Simulation summary

cubic Sr₂Ir [Fm3̄m] by PBEsol+SOC → ρ(300 K) 38 μΩ-cm
ZnSc5S8 [F-43m] by DFT (r2SCAN) → C11 105 GPa, C12 68.5 GPa, C44 35.1 GPa
monoclinic K₂Ag₄S₃ [C2/m], H interstitial, under the most favorable growth conditions for the defect by r²SCAN with HSE06 band edges (remark: further charges may be stable) → formation energy E_f of the defect with charge +1 for a Fermi level at the top of the valence band 0.66 eV, formation energy E_f of the defect with charge -1 for a Fermi level at the top of the valence band 2.21 eV
hexagonal VMoCo₆ [P6̄m2] by DFT (r2SCAN) → electron occupation of the 3d subshell per vanadium atom 3.9, band center ε_3d − EF of occupied V states -2.55 eV, electron occupation of the 4d subshell per molybdenum atom 5.4, band center ε_4d − EF of occupied Mo states -3.63 eV, electron occupation of the 3d subshell per cobalt atom 7.9, band center ε_3d − EF of occupied Co states -2.25 eV
monoclinic Pb₂CdO₂ICl [Cm] by r²SCAN+rVV10 → hole effective mass at 12° from the a axis 0.73 m_0, mh* (12° from c*) 2.0 m_0, effective mass of holes in the b direction 2.5 m_0
monoclinic NbOI₂Br [C2] by r²SCAN+rVV10 → K/G 1.57, longitudinal wave velocity 2.54 km/s, S-wave velocity VS 1.49 km/s, average acoustic velocity 1.65 km/s, ΘD 159 K, κ_min 0.32 W/m·K
MgZn2F6 [P42/mnm] by r²SCAN shifted to the HSE06 gap → n(0) 1.46, ε∞ 2.12, index of refraction at 589 nm 1.46, optical anisotropy Δn in the long-wavelength limit 0.022, birefringence Δn at 589 nm 0.022, Abbe value 100
trigonal CsSrMn₂Cl₈ [P3̄] by r²SCAN+U+rVV10 → nearest-neighbour bond length d(Mn–Cl) 2.25 angstrom, nearest-neighbour bond length d(Sr–Cl) 2.87 angstrom, nearest-neighbour bond length d(Cs–Cl) 3.71 angstrom
claudetite II (As₂O₃) by GW (G₀W₀@r²SCAN) → calculated energy gap 5.5 eV [measured: band gap = 4.0 eV (monoclinic)]
tetragonal InTiIrO₆ [P4₂nm] by r²SCAN shifted to the HSE06 gap → n(0) 2.71, ε∞ 7.37, index of refraction at 589 nm 3.51, optical anisotropy Δn in the long-wavelength limit 0.016, birefringence Δn at 589 nm 1.046, E_onset (direct absorption, α = 1/μm) 1.69 eV
monoclinic (H₃O)₂UF₆ [C2/m] by r²SCAN+rVV10 → spin splitting between the valence band edges 4.44 eV, onset of opposite-spin states above the bottom of the conduction band 0.60 eV
rhombohedral Au₃TaSeS₃ [R3m] by DFT-PBEsol (remark: doubtful) → static dielectric constant ε0 8
Nb₀.₇₅Ta₀.₂₅Al₃ [I4/mmm], random substitutional alloy by DFT (r2SCAN) → mean atomic volume 16 Å³ per atom
monoclinic C₃H₅NO₃ [P2₁/c] by r²SCAN+rVV10 → C11 125 GPa, C12 2.2 GPa, C13 2.9 GPa, C22 32.0 GPa, C23 12.1 GPa, C33 23.0 GPa
Sc6Sn2Ge [P-62m] by DFT (r2SCAN) → bare Drude plasma energy 1.64 eV, smallest principal Drude plasma energy ħω_p 1.10 eV, lowest bulk plasmon energy 14.51 eV, solar-weighted absorptance of an optically thick sample 53 %, daylight transmittance of a 10 nm film 27 %, width of the photon-energy range with hyperbolic dispersion 0.00 eV
UFeAs2 [P4/nmm] by DFT (r2SCAN) → g(EF) 0.23 per eV per atom